Calculated properties

NH4V3O7 in #2; r²SCAN+U+rVV10; volume of the conventional unit cell: 290.1 Å³; number of formula units Z: 2; volume per atom: 9.670 Å³
Li3BiO3 in #147; hybrid DFT (HSE06); volume of the conventional unit cell (Z = 2): 223.0 Å³
In3N2As in #119; DFT (PBE); unit cell volume (12 atoms): 238.6 Å³; volume per atom: 19.88 Å³
CaRuPb2O6 in #148; DFT (PBEsol); volume of the unit cell (hexagonal axes): 405.9 Å³; number of atoms in the cell: 30
SrPt2As in #122; hybrid DFT (HSE06); cell volume V (16 atoms): 424.0 Å³; volume per atom: 26.50 Å³
jadeite (NaAlSi2O6) in C2/c; DFT (r2SCAN); unit cell volume: 402.4 Å³; number of formula units Z: 4
YScSi2O7 in #5; MACE-MPA-0 (machine-learned potential); unit cell volume (22 atoms): 275.8 Å³; volume per atom: 12.53 Å³
CrCl2I in Cmcm; rVV10 (remark: not the ground state); unit cell volume (Z = 4): 449.3 Å³
CaNi2Zn5 in #71; DFT (r2SCAN); conventional cell volume: 256.2 Å³; number of atoms in the cell: 16; volume per atom: 16.01 Å³
AlBS3 in C2/m; r²SCAN+rVV10; unit-cell volume (Z = 4): 324.2 Å³
FeIrMnGa in #216; DFT (PBEsol); volume of the unit cell: 206.2 Å³; number of formula units Z: 4
AuP3O8 in #12; hybrid DFT (HSE06); unit cell volume (24 atoms): 323.2 Å³; volume per atom: 13.47 Å³
Zr3Fe2CoGa3 in #174; DFT (r2SCAN); volume of the unit cell (Z = 1): 137.9 Å³
Al2GaBNP3 in #38; DFT (PBEsol); cell volume (Z = 2): 248.5 Å³
CoGa3 in #136; BEEF-vdW; unit-cell volume: 260.2 Å³; number of atoms in the cell: 16
BiSbS2O2 in Cmcm; SOGGA; unit cell volume (Z = 4): 421.8 Å³